DFT results

According to r²SCAN, Cu2CdGeSe2S2 (Fmm2) (at 300 K) has a frequency below which heat is carried in 100 nm grains (50%) of 40 cm-1 and a frequency below which heat is carried in 100 nm grains (90%) of 88 cm-1. At the r2SCAN+U+rVV10 level, CaCl6MnPb (P-31c, trigonal) (at T = 300 K) shows a frequency below which heat is carried in 100 nm grains (50%) of 31 cm-1 and a frequency below which heat is carried in 100 nm grains (90%) of 155 cm-1. According to r²SCAN, BaFS2Sc (P4/mmm, tetragonal) (at T = 300 K) has a frequency below which heat is carried in 100 nm grains (50%) of 170 cm-1 and a frequency below which heat is carried in 100 nm grains (90%) of 294 cm-1. According to r²SCAN, Ge2O7Sr3 (I4/mmm, tetragonal) (at T = 300 K) has a frequency below which heat is carried in 100 nm grains (50%) of 110 cm-1 and a frequency below which heat is carried in 100 nm grains (90%) of 357 cm-1. According to r²SCAN, AgCuO8Se2 (P-1, triclinic) (at T = 300 K) has a frequency below which heat is carried in 100 nm grains (50%) of 59 cm-1 and a frequency below which heat is carried in 100 nm grains (90%) of 191 cm-1. At the r²SCAN level, Sc2SeS2 (Immm) (at 300 K) shows a frequency below which heat is carried in 100 nm grains (50%) of 104 cm-1 and a frequency below which heat is carried in 100 nm grains (90%) of 215 cm-1. According to r²SCAN, Lu2Cu(SO4)2(TeO3)2 (P-1) (at 300 K) has a frequency below which heat is carried in 100 nm grains (50%) of 44 cm-1 and a frequency below which heat is carried in 100 nm grains (90%) of 227 cm-1. According to r2SCAN+U, GaIn2O6V (R3, rhombohedral) (at T = 600 K) has a frequency below which heat is carried in 100 nm grains (50%) of 79 cm-1 and a frequency below which heat is carried in 100 nm grains (90%) of 209 cm-1. According to r2SCAN+U, double perovskite CaMnO6Ti2 (P42mc, tetragonal) (at T = 600 K) has a frequency below which heat is carried in 100 nm grains (50%) of 78 cm-1 and a frequency below which heat is carried in 100 nm grains (90%) of 330 cm-1. According to r2SCAN+rVV10, BiGeKS4 (P21/c, monoclinic) (at T = 300 K) has a frequency below which heat is carried in 100 nm grains (50%) of 28 cm-1 and a frequency below which heat is carried in 100 nm grains (90%) of 143 cm-1. At the r²SCAN level, AgORb (I4/mmm, tetragonal) (at T = 300 K) shows a frequency below which heat is carried in 100 nm grains (50%) of 38 cm-1 and a frequency below which heat is carried in 100 nm grains (90%) of 80 cm-1. At the r2SCAN+rVV10 level, Ca4NSbTe (Cmcm, orthorhombic) (at T = 600 K) shows a frequency below which heat is carried in 100 nm grains (50%) of 59 cm-1 and a frequency below which heat is carried in 100 nm grains (90%) of 266 cm-1. According to r2SCAN+rVV10, PtSe4Sn (C2/m, monoclinic) (at T = 300 K) has a frequency below which heat is carried in 100 nm grains (50%) of 68 cm-1 and a frequency below which heat is carried in 100 nm grains (90%) of 119 cm-1. According to r²SCAN, AlCa2FO9Si2Ti (P1, triclinic) (at T = 300 K) has a frequency below which heat is carried in 100 nm grains (50%) of 134 cm-1 and a frequency below which heat is carried in 100 nm grains (90%) of 363 cm-1. At the r²SCAN level, Si (C2/m) (at 600 K) shows a frequency below which heat is carried in 100 nm grains (50%) of 133 cm-1 and a frequency below which heat is carried in 100 nm grains (90%) of 271 cm-1. According to r²SCAN, Cs2O6PuSr (Fm-3m, cubic) (at T = 300 K) has a frequency below which heat is carried in 100 nm grains (50%) of 55 cm-1 and a frequency below which heat is carried in 100 nm grains (90%) of 424 cm-1. According to r2SCAN+rVV10, NiPS3 (R-3) (at 300 K) has a frequency below which heat is carried in 100 nm grains (50%) of 74 cm-1 and a frequency below which heat is carried in 100 nm grains (90%) of 135 cm-1. At the r2SCAN+rVV10 level, 1T-PtS2 (P-3m1, trigonal) (at T = 300 K) shows a frequency below which heat is carried in 100 nm grains (50%) of 98 cm-1 and a frequency below which heat is carried in 100 nm grains (90%) of 158 cm-1. At the r2SCAN+U level, Ba2MnO4 (I4/mmm, tetragonal) (at T = 600 K) shows a frequency below which heat is carried in 100 nm grains (50%) of 83 cm-1 and a frequency below which heat is carried in 100 nm grains (90%) of 341 cm-1. At the r2SCAN+U level, MnO6Y3 (Cmc21, orthorhombic) (at T = 300 K) shows a frequency below which heat is carried in 100 nm grains (50%) of 75 cm-1 and a frequency below which heat is carried in 100 nm grains (90%) of 304 cm-1. According to r2SCAN+U, SrMgCr(PO4)2 (P-1) (at 300 K) has a frequency below which heat is carried in 100 nm grains (50%) of 68 cm-1 and a frequency below which heat is carried in 100 nm grains (90%) of 273 cm-1. According to r2SCAN+rVV10, Al2BaS4 (P4/nbm, tetragonal) (at T = 300 K) has a frequency below which heat is carried in 100 nm grains (50%) of 134 cm-1 and a frequency below which heat is carried in 100 nm grains (90%) of 270 cm-1. At the r²SCAN level, BaCaO2 (Pnma) (at 300 K) shows a frequency below which heat is carried in 100 nm grains (50%) of 70 cm-1 and a frequency below which heat is carried in 100 nm grains (90%) of 308 cm-1. At the r2SCAN+rVV10 level, AsKZn (P63/mmc, hexagonal) (at T = 300 K) shows a frequency below which heat is carried in 100 nm grains (50%) of 76 cm-1 and a frequency below which heat is carried in 100 nm grains (90%) of 159 cm-1.